Computed values

MnPbO3 (R3c) by DFT (PBE) (remark: not the ground state) → cell volume (hexagonal axes, Z = 6) 351.9 Å³, volume per atom 11.73 Å³
L21-TiNi2Al by RPBE → unit cell volume (Z = 4) 208.3 Å³, volume per atom 13.02 Å³